DFT results

1. CdSiP2 (Pna21): r²SCAN volume of the unit cell 341.0 Å³, number of formula units Z 4, volume per atom 21.31 Å³